Simulation summary

monoclinic ReAu2Br6 [C2/m]
functional: r2SCAN+rVV10
largest local moment: 1.83 Bohr magnetons
spontaneous magnetization: 0.00 T
energy by which FM order is favored over the best competing order: -13 meV per magnetic atom

rhombohedral IrCrF6 [R-3]
functional: r2SCAN+U
largest local moment: 2.43 Bohr magnetons
spontaneous magnetization: 0.37 T
energy by which FM order is favored over the best competing order: 2 meV per magnetic atom

hexagonal V3Ti3Ge2B [P-62m]
functional: DFT (r2SCAN)
largest local moment: 0.88 Bohr magnetons
spontaneous magnetization: 0.00 T
spin polarization ratio at the Fermi energy (absolute value): 0.0 %
energy by which FM order is favored over the best competing order: -5 meV per magnetic atom

tetragonal Mn2Ti3 [I4/mmm]
functional: DFT (r2SCAN)
largest local moment: 1.33 Bohr magnetons
spontaneous magnetization: 0.05 T
spin polarization ratio at the Fermi energy (absolute value): 81 %

tetragonal CuFe2Mn2 [P4/mmm]
functional: DFT (r2SCAN)
largest local moment: 3.69 Bohr magnetons
spontaneous magnetization: 0.93 T
spin polarization ratio at the Fermi energy (absolute value): 26 %
energy by which FM order is favored over the best competing order: -121 meV per magnetic atom

LiNiO2 [C2/c]
functional: DFT (r2SCAN)
largest local moment: 1.62 Bohr magnetons
spontaneous magnetization: 0.00 T
energy by which FM order is favored over the best competing order: -6 meV per magnetic atom

orthorhombic RuFeLiO4 [Imma]
functional: r2SCAN+U
largest local moment: 3.67 Bohr magnetons
spontaneous magnetization: 0.48 T
energy by which FM order is favored over the best competing order: 15.7 meV per magnetic atom

MnIr2Zn [Fm-3m]
functional: DFT (r2SCAN)
largest local moment: 3.49 Bohr magnetons
spontaneous magnetization: 0.00 T
spin polarization ratio at the Fermi energy (absolute value): 0.0 %
energy by which FM order is favored over the best competing order: -126.1 meV per magnetic atom